Calculated properties

| Crystal | Space group | Functional | Remark | Result |
|---|---|---|---|---|
| Ta2CrOs | P4/mmm | GGA-PBEsol | - | unit cell volume (Z = 1) 60.09 Å³ |
| Cd2SnSe2Te | Immm, no. 71 | GGA-PBEsol | - | unit cell volume 300.1 Å³; number of formula units Z 2 |
| Sc2PtCuO6 | C2/m, no. 12 | r²SCAN | - | unit cell volume 224.8 Å³; number of atoms in the cell 20 |
| Cs16SF15 | Fm-3m, no. 225 | r²SCAN | - | unit cell volume (Z = 4) 3212 Å³ |
| PuNaK2O5 | Immm, no. 71 | r²SCAN+U | - | unit cell volume (Z = 2) 310.7 Å³; volume per atom 17.26 Å³ |
| Cu2Ti | Cmcm, no. 63 | SevenNet-l3i5 (machine-learned potential) | - | unit cell volume 159.9 Å³; number of formula units Z 4; volume per atom 13.33 Å³ |
| MnP4O12 | C2/c, no. 15 | r²SCAN+U | - | unit cell volume 843.2 Å³; number of atoms in the cell 68 |
| Sr3AlO | Pm-3m | GGA-PBEsol | - | unit cell volume 133.4 Å³; number of atoms in the cell 5 |
| Ga2PSb | R3m, no. 160 | DFT-LDA | - | unit cell volume (hexagonal axes) 574.2 Å³; number of atoms in the cell 24 |
| AgYSrSTe2 | Cmcm, no. 63 | GGA-PBEsol | - | unit cell volume (Z = 4) 638.5 Å³; volume per atom 26.60 Å³ |
| MoTa2TiO6 | R3, no. 146 | MACE-MPA-0 (machine-learned potential) | doubtful: it relaxed to a cell whose proportions differ from the given one's by over 8% | unit cell volume (hexagonal axes) 357.2 Å³; number of formula units Z 3; volume per atom 11.91 Å³ |
| AlCu2Pt3 | Cmmm, no. 65 | SevenNet-0 (machine-learned potential) | - | unit cell volume 337.5 Å³; number of formula units Z 4 |
| Ti3Te | Pm-3n, no. 223 | GGA-PBEsol | - | unit cell volume 134.8 Å³; number of atoms in the cell 8; volume per atom 16.85 Å³ |
| Pd2GeSi | P21/m | GGA-PBE | - | unit cell volume 126.6 Å³; number of formula units Z 2 |
| Nb4Ta3TiSi4 | C2/m | GGA-PBEsol | - | unit cell volume 387.3 Å³; number of formula units Z 2 |
| monoclinic As2Te3 | - | r²SCAN+rVV10 | - | unit cell volume 585.8 Å³; number of formula units Z 4 |
| CuCo2Zr2 | C2/c, no. 15 | EAM (force field) | doubtful: it relaxed to a cell whose proportions differ from the given one's by over 8% | unit cell volume 299.2 Å³; number of atoms in the cell 20 |
| GaAuNiNb5 | Fmmm, no. 69 | r²SCAN | - | unit cell volume (64 atoms) 1067 Å³ |
| In4Cl3Br | P4/mmm, no. 123 | optB88-vdW | - | unit cell volume (8 atoms) 227.0 Å³ |
| CaLa3Rh4Sn8 | Cm | HSE | - | unit cell volume (Z = 2) 741.1 Å³ |
| CaY2S2F4 | I4mm | optB86b-vdW | - | unit cell volume 285.7 Å³; number of formula units Z 2 |
| Al2Ga2Y | I4/mmm, no. 139 | r²SCAN | - | unit cell volume (10 atoms) 188.4 Å³ |
| PdTa2 | I4/mmm, no. 139 | r²SCAN+SOC | - | unit cell volume 100.6 Å³; number of formula units Z 2 |
| SnZn2Ti3 | P4/mmm, no. 123 | vdW-DF3-opt2 | - | unit cell volume 98.41 Å³; number of atoms in the cell 6 |
| WTa2Cu8S12 | I-42m, no. 121 | r²SCAN+rVV10 | - | unit cell volume 935.6 Å³; number of formula units Z 2 |
| Ga3In3As2P4 | Cm, no. 8 | MACE-MPA-0 (machine-learned potential) | - | unit cell volume 593.6 Å³; number of formula units Z 2; volume per atom 24.73 Å³ |
| PdSr3Ba | Pm-3m, no. 221 | SCAN+rVV10 | - | unit cell volume (5 atoms) 227.8 Å³ |
| AlInO3 | R32, no. 155 | MACE-MPA-0+D3(BJ) (machine-learned potential) | - | unit cell volume (hexagonal axes, 30 atoms) 319.5 Å³ |
| MoN | R3m, no. 160 | r²SCAN | - | unit cell volume (hexagonal axes) 481.4 Å³; number of atoms in the cell 48; volume per atom 10.03 Å³ |
| Zn5Ag2Rh | I4/mmm, no. 139 | PET-MAD-S 1.6 (machine-learned potential) | - | unit cell volume 232.4 Å³; number of atoms in the cell 16 |
| Cu2CdGeS2Te2 | Fmm2 | GGA-PBEsol | - | unit cell volume (Z = 4) 749.7 Å³; volume per atom 23.43 Å³ |
| TaWO4 | Cmmm | r²SCAN+U | - | unit cell volume 144.1 Å³; number of atoms in the cell 12 |